{"formula": "L21 MnRu2Ga(110)", "case": "8.4-Å-thick slab", "xc": "DFT (r2SCAN)", "remark": "not the ground state; doubtful", "vacuum work function [eV]": 4.55}
{"formula": "amorphous Ta51Si35Hf14 oxide", "xc": "r2SCAN+rVV10", "remark": "a learned potential made the glass; the cells have voids; this method failed its lab check; its conductivities tend to be low", "AF thermal conductivity at 300 K [W/(m K)]": 0.597, "thermal diffusivity coefficient at 300 K [mm²/s]": 0.303}
{"formula": "β-FeSi2", "xc": "OFR2", "m_spin(Fe) [μ_B]": 0.00}
{"formula": "lanthanum iron aluminum boride (LaFe2Al2B)", "sg": "P4/mmm", "xc": "DFT (r2SCAN)", "real relative permittivity (n² − k²) at 633 nm": 2.9, "imaginary part of the dielectric constant at a wavelength of 633 nm": 14}
{"formula": "GeC", "sg": "P3m1", "case": "nitrogen incorporated on the carbon sublattice (NC) (site 4 of 5), 1 in every 15 substituted", "xc": "DFT (LDA)", "remark": "doubtful: it includes the strain energy of another functional's geometry", "substitution energy E_sub [eV]": -0.13}
{"formula": "As2Te3(100) (C2/m)/Ag2BaGeS4(110) (I-42m) stack", "xc": "r2SCAN+rVV10 with HSE06 band edges", "valence band discontinuity ΔEv (positive if higher in As2Te3) [eV]": -0.443, "conduction band discontinuity ΔEc (positive if higher in As2Te3) [eV]": -1.40}
{"formula": "Sr-Ir-Ga compound SrIr2Ga9", "sg": "P6/mmm", "case": "193Ir nuclear gamma resonance (NGR) spectrum", "xc": "DFT (r2SCAN)", "isomer shift at Ir nuclei with respect to a metallic Ir absorber [mm/s]": 0.28}
{"formula": "sodium ruthenium oxide (Na2RuO3)", "sg": "C2/m", "xc": "PBEsol+DMFT at 600 K", "smaller of the magnetic-ion shares of the valence and conduction band edge states in DMFT, taken as 0 when no gap exists or a wide band sets it [%]": 0.00}
{"formula": "Sc-Nb-Pd compound ScNb2Pd9", "sg": "P4/mmm", "xc": "DFT (r2SCAN)", "mean net atomic charge of Sc from Bader analysis [e]": 1.67, "mean net atomic charge of Nb from Bader analysis [e]": 1.46, "mean net atomic charge of Pd from Bader analysis [e]": -0.51}
{"formula": "GeTe", "case": "2D sheet", "xc": "HISS+SOC", "calculated largest spacing between adjacent energy levels near the Fermi level [eV]": 2.397, "calculated occupied-unoccupied gap [eV]": 2.397}
{"formula": "C6H16N2O10Te2V2", "sg": "P-1", "xc": "r2SCAN+rVV10", "energy above the hull (EAH) [meV/atom]": 161, "energy of cohesion [eV per atom]": 4.43, "crystal density [g/cm^3]": 2.82, "formation enthalpy with spin-orbit coupling [eV per atom]": -0.835}
{"formula": "Ti-Au-Ga compound TiAu2Ga", "sg": "Fm-3m", "xc": "DFT (r2SCAN)", "ΔHf [eV per atom]": -0.33}
{"formula": "PbSiH2F8", "sg": "C2/m", "xc": "r2SCAN+rVV10", "unsigned quadrupole coupling constant (QCC) of H [MHz]": 0.125, "highest pure quadrupole resonance frequency of hydrogen [MHz]": 0.095}
{"formula": "Fe-Pd-Au compound FePd14Au", "sg": "Amm2", "xc": "r2SCAN + SOC", "magnetocrystalline anisotropy constant [MJ/m³]": 0.57, "magneto-crystalline anisotropy energy E_MCA [meV per magnetic atom]": 0.85, "magnetocrystalline anisotropy field μ₀H_A [T]": 3.6, "magnetic hardness parameter κ": 2.11, "upper bound on (BH)_max [kJ/m³]": 32, "spin magnetization [T]": 0.40}
{"formula": "Al2CO", "sg": "P-4m2", "case": "+2% (001) biaxial strain, out-of-plane dimension fixed", "xc": "TM", "E_strain [meV/atom]": 10.90, "average in-plane stress (σxx + σyy)/2 (tensile > 0) [GPa]": 7.740}
{"formula": "ScHfAl2", "sg": "Cmmm", "xc": "DFT (r2SCAN)", "EFG Vzz (Sc) [×10²¹ V/m²]": -1.65, "electric field gradient asymmetry η at the scandium nucleus": 0.22, "unsigned quadrupole coupling constant (QCC) of Sc [MHz]": 8.80, "highest pure quadrupole resonance frequency of scandium [MHz]": 1.88, "EFG Vzz (Hf) [×10²¹ V/m²]": -10.6, "electric field gradient asymmetry η at the hafnium nucleus": 0.37}
{"formula": "Sb4S2Se3Te", "sg": "Pm", "case": "fixed In4S2Se3Te cell", "xc": "rev-vdW-DF2", "mean NN distance [Å]": 2.792, "first-shell ⟨d⟩ at the Sb site [Å]": 2.849}
{"formula": "LaPtSbO6", "sg": "P-31m", "xc": "AM05", "remark": "doubtful: it includes the strain energy of another functional's geometry", "ΔHf [eV per atom]": -1.66}
{"formula": "D03 NdMg3", "xc": "DFT (r2SCAN)", "free-carrier plasma energy without interband screening [eV]": 4.37, "lowest plasmon energy [eV]": 11.16, "interband absorption edge [eV]": 0.46, "−Re(ε)/Im(ε) at a wavelength of 633 nm": 0.06, "solar absorptance at zero transmittance [%]": 43, "VLT (10 nm film) [%]": 22}
{"formula": "K2Sn(AsO4)2", "sg": "P-3", "xc": "DFT (r2SCAN)", "cell volume per atom [A^3/atom]": 16.4}
{"formula": "SrZrSi2O7", "sg": "C2", "case": "T/K = 600", "xc": "DFT (r2SCAN)", "force from third-order IFCs as % of that from second-order IFCs at classical thermal displacements": 19, "percentage contribution of four-phonon processes to the scattering of heat-carrying phonons": 22, "percentage of lattice thermal conductivity from wave-like tunnelling": 28}
{"formula": "RuIrGeSi", "sg": "Cmmm", "xc": "DFT-PBEsol", "density of states within about 0.2 eV of the Fermi energy [states/eV per atom]": 0.470}
{"formula": "monoclinic ZrO2", "sg": "P2_1/c", "case": "magnesium-nitrogen pair (MgZr–NO)", "xc": "PBE0", "complex binding energy for (Mg(Zr)-N(O))^{2+} from Mg(Zr)^{2-} + N(O)^{4+} (energy cost of separating the pair) [eV]": 3.08, "complex binding energy for (Mg(Zr)-N(O))^{0} from Mg(Zr)^{2-} + N(O)^{2+} (energy cost of separating the pair) [eV]": 1.53, "complex binding energy for (Mg(Zr)-N(O))^{3-} from Mg(Zr)^{2-} + N(O)^{-} (energy cost of separating the pair) [eV]": -0.61}
{"formula": "Au-Co-Ga compound Au4CoGa", "sg": "Cmmm", "xc": "DFT-PBEsol", "lowest Γ-point phonon frequency excluding acoustic modes (imaginary reported as negative) [cm^-1]": 65.36}
{"formula": "C12H13N3O", "sg": "P-1", "xc": "r2SCAN+rVV10", "ΔHf [eV per atom]": -0.14}
{"formula": "zircon-type CaCrO4", "case": "lanthanum incorporated on the calcium sublattice (LaCa)", "xc": "r2SCAN with HSE06 band edges", "remark": "further charges may be stable; Its formation energy is below zero at every Fermi level, so either the crystal takes up this defect in bulk, or a competing phase that would limit it isn't listed", "number of unpaired electrons (q = +1)": 0.00, "number of unpaired electrons (q = 0)": 1}
{"formula": "zirconium fluoride (ZrF4)", "sg": "P2_1/c", "case": "(110) face, top layer a half layer of F, then F, a half layer of F and F", "xc": "DFT (r2SCAN)", "outward displacement of the outermost F atoms relative to the slab centre [Å]": -0.05}
{"formula": "LaMo3(BO3)4", "sg": "R32", "xc": "r2SCAN+U and HSE06", "band center of the strongest IR absorption [cm^-1]": 1203, "infrared intensity IIR of the strongest IR-active phonon [km/mol]": 7001, "total infrared absorption intensity [km/mol]": 20176, "largest ωLO among the polar modes [cm^-1]": 1428}
{"formula": "silver scandium sulfide (AgScS2)", "sg": "C2/m", "xc": "DFT (r2SCAN)", "bulk modulus B [GPa]": 62}
{"formula": "strontium silver sulfide (SrAg3S3)", "sg": "R-3", "xc": "DFT (r2SCAN)", "EFG Vzz (Ag) [×10²¹ V/m²]": 3.02, "electric field gradient asymmetry η at the silver nucleus": 0.59, "EFG Vzz (Sr) [×10²¹ V/m²]": -0.40, "electric field gradient asymmetry η at the strontium nucleus": 0.00, "unsigned quadrupole coupling constant (QCC) of Sr [MHz]": 2.92, "highest pure quadrupole resonance frequency of strontium [MHz]": 0.487}
{"formula": "Hf2ZrSe2Te4", "sg": "P3m1", "case": "+1.6% uniaxial strain along [11-20], other dimensions held", "xc": "rVV10", "lowest Γ-point phonon frequency excluding acoustic modes (imaginary reported as negative) [cm^-1]": 16.38}
{"formula": "potassium beryllium arsenide (KBeAs)", "sg": "Pnma", "xc": "DFT (r2SCAN)", "ΔHf [eV per atom]": -0.56}